Calculated properties

film of cubic YNiBi(110) on tetragonal ZnSnP2(110); r²SCAN+rVV10 with HSE06 band edges; valence offset (film less substrate) 0.84 eV; conduction offset (film less substrate) -0.65 eV
Sr3Ga4Si2 [C2/m]; DFT (r2SCAN); elastic constant (C11) 97.1 GPa; elastic constant (C12) 23.8 GPa; elastic constant (C13) 27.9 GPa; elastic constant (C22) 143 GPa; elastic constant (C23) 28.3 GPa; elastic constant (C33) 113 GPa
Ba3Mg2Sb4 [C2/m]; HSE06+SOC; undoped conductivity over relaxation time (best conducting, 300 K) 6.9 ×10¹⁸ per Ω m s; undoped conductivity over relaxation time (best conducting, 600 K) 13 ×10¹⁸ per Ω m s; undoped conductivity over relaxation time (best conducting, 900 K) 19 ×10¹⁸ per Ω m s; undoped conductivity over relaxation time (second, 300 K) 4.6 ×10¹⁸ per Ω m s; undoped conductivity over relaxation time (second, 600 K) 8.4 ×10¹⁸ per Ω m s; undoped conductivity over relaxation time (second, 900 K) 12 ×10¹⁸ per Ω m s
Na2Po5 [C2/m]; r²SCAN+rVV10; permittivity at 633 nm (ε1) 0.02; permittivity at 633 nm (ε2) 14
MgO, electrons; PBEsol on HSE06 bands; highest phonon energy 90 meV
Ti4Ni3Pt3 [Amm2], 1 + 1 superlattice; MACE-MPA-0 (machine-learned potential); volume 14.5 Å³ per atom
La2Ni3CuSb4 [P-4m2]; DFT (r2SCAN); energy of formation -0.72 eV per atom
TlPuGeS3 [P21/m]; r²SCAN+rVV10; mean Bader charge (Tl) 0.63 e; mean Bader charge (Pu) 1.79 e; mean Bader charge (Ge) 0.75 e; mean Bader charge (S) -1.06 e